1. BaAg₃Zn₂ in Cmcm, #63: r2SCAN meta-GGA energy width ΔE of the hyperbolic window 0.00 eV, average interband ε₂ between 800 and 2500 nm 46